Calculated properties

Within r²SCAN, Nb4Co5Bi5 [I-4] is found to have a calculated minimum direct band gap with spin-orbit coupling of 1.25 eV.